We ran r2SCANh on tetragonal Ba1 Cu2 O2 (I4_1/amd, No. 141) and found that its volume of the unit cell is 328.6 Å³, its number of formula units Z is 4 and its volume per atom is 16.43 Å³.
When GaAlN2 (P4/mmm) is calculated with DFT (LDA), the volume of the unit cell is 34.90 Å³ and the number of formula units Z is 1.
When tetragonal Cd1 Hg2 S1 Te2 (I-4m2, No. 119) is calculated with PET-MAD-S 1.6 (machine-learned potential), the volume of the unit cell is 384.7 Å³ and the number of atoms in the cell is 12.
When rhombohedral As1 Cl1 Se1 (R3m, No. 160) is calculated with rev-vdW-DF2, the volume of the unit cell (hexagonal axes) is 219.0 Å³ and the number of formula units Z is 3.
We ran DFT (r2SCAN) on tetragonal Ag1 Pd3 Sc4 (P4/mmm, No. 123) and found that its volume of the unit cell is 147.0 Å³ and its number of atoms in the cell is 8.
When cubic Mg6 W1 (Fm-3m, No. 225) is calculated with revTPSS, the volume of the unit cell (28 atoms) is 606.8 Å³.
We ran r2SCAN+rVV10 on monoclinic Np2 Pu1 Rb2 Se6 (C2/m, No. 12) and found that its volume of the unit cell (Z = 2) is 742.9 Å³.
When cubic Au1 Ba1 (Fm-3m, No. 225) is calculated with DFT-PBE, the volume of the unit cell is 300.6 Å³ and the number of atoms in the cell is 8.